La6PS3Se2 in C2/m
functional: r2SCAN+rVV10
remark: metallic, and in good metals electrons carry most of the heat
Pugh's ratio B/G: 1.90
speed of sound (longitudinal): 4.88 km/s
shear wave velocity: 2.72 km/s
mean acoustic wave velocity: 3.03 km/s
ΘD: 302 K
κph,min: 0.65 W/(m·K)

V0.5W0.5 in Im-3m, random mixed crystal
functional: r²SCAN
average W–W nearest-neighbor distance: 2.69 angstrom
average nearest-neighbor distance d(W–V): 2.66 angstrom
average V–V nearest-neighbor distance: 2.65 angstrom

β-Al0.5Ga1.5O3/β-Al1.5Ga0.5O3 on β-Al1.25Ga0.75O3(001)
functional: a dielectric-dependent hybrid with spin–orbit coupling
conduction band offset (β-Al1.5Ga0.5O3 relative to β-Al0.5Ga1.5O3): 1.017 eV
calculated band gap of β-Al0.5Ga1.5O3: 5.703 eV
calculated band gap of β-Al1.5Ga0.5O3: 6.972 eV

BaGe2In4 in P42/mnm, arsenic on the germanium site, 1 in every 8 substituted
functional: GGA-PBEsol
D(E) averaged from about 0.4 eV below to about 0.4 eV above EF: 0.470 states/eV per atom

Pd5SiTi in P4/mmm
functional: r²SCAN
nearest-neighbour Pd–Si distance: 2.44 angstrom
NN Pd–Pd separation: 2.76 angstrom
nearest-neighbour Ti–Pd distance: 2.76 angstrom

CdHg2S3 in Cmc21, (100) surface plane, HgS termination above CdS
functional: r2SCAN+rVV10
specific surface energy: 0.3 J/m^2

PtRhSn4Sr2 in Amm2
functional: r²SCAN
interband ε2 at 0.5 eV: 41
interband ε2 at 0.75 eV: 27
interband ε2 at 1 eV: 24
interband ε2 at 1.25 eV: 16
interband ε2 at 1.5 eV: 12
interband ε2 at 2 eV: 12

RuSb contact to Ge(110)
functional: r²SCAN
interfacial energy γ: 0.44 J/m^2

C14H13AgN2O10 in P-1
functional: HSE
calculated band gap Eg: 3.6 eV

Ge2HfZn2 in Cmcm
functional: r²SCAN
Hf 5d contribution to N(EF) in states per eV per Hf atom: 0.34
Zn 3d contribution to N(EF) in states per eV per Zn atom: 0.012
Ge 4s contribution to N(EF) in states per eV per Ge atom: 0.043
Ge 4p contribution to N(EF) in states per eV per Ge atom: 0.22

H4NO2Sb in P21/c
functional: r2SCAN+rVV10
N-site Vzz: 0.92 ×10²¹ V/m²
η of the EFG at N: 0.58
magnitude of e²qQ/h at the N site: 0.456 MHz
highest zero-field quadrupole resonance frequency of the N nuclei: 0.408 MHz
Sb-site Vzz: -40.7 ×10²¹ V/m²
η of the EFG at Sb: 0.46

Sb0.75Bi1.25Se3 in Pnma, random alloy
functional: HSE
calculated band gap Eg: 1.5 eV

BaO8P2Zn2 in P21/c, vacancy on the zinc sublattice, Wyckoff position 4e (0.43, 0.07, 0.71), at the chemical potential limit most favorable to the defect
functional: r2SCAN with HSE06 band edges
midgap formation energy: 1.65 eV

AlBa3O in Pm-3m
functional: vdW-DF-C09
lowest optical-branch frequency at the BZ center (negative for an imaginary mode): 34.89 cm^-1

Zr2Te in Pnma, at 600 K
functional: r²SCAN
remark: metallic, and in good metals electrons carry most of the heat; the lattice part leaves out scattering by electrons, so may be too high
κL along a: 1.7 W/(m·K)
κL along b: 2.9 W/(m·K)
lattice thermal conductivity along the c axis: 2.0 W/(m·K)

Nb3O24Sc11 in P1, conduction electrons
functional: r2SCAN with spin–orbit coupling
remark: The electrons are so heavy that they may hop rather than move in bands, which the calculation assumes
Seebeck coefficient (1e+18 cm⁻³ doping, 300 K): -708 μV K⁻¹
Seebeck coefficient (1e+19 cm⁻³ doping, 300 K): -510 μV K⁻¹
Seebeck coefficient (1e+20 cm⁻³ doping, 300 K): -313 μV K⁻¹
Seebeck coefficient (1e+21 cm⁻³ doping, 300 K): -118 μV K⁻¹